Calculated properties

With r²SCAN, we obtain for ZnBe(SeCN)4 (space group No. 4) an electronic dielectric permittivity εel (r2SCAN meta-GGA) of 3.08.
Calculations on Li6MoN4 (space group P42/nmc) with r²SCAN yield an electronic dielectric permittivity εel (r2SCAN meta-GGA) of 4.71.
With r²SCAN, we obtain for Mg3ScO3N (space group No. 129) an electronic dielectric permittivity εel (r2SCAN meta-GGA) of 4.55.
With r²SCAN, we obtain for CuBe2O2F (space group R-3m) an electronic dielectric permittivity εel (r2SCAN meta-GGA) of 4.64.